Calculated properties

DFT-LDA gives Sn2P2Se6 (#14) a unit cell volume of 473.6 Å³ and a number of atoms in the cell of 20.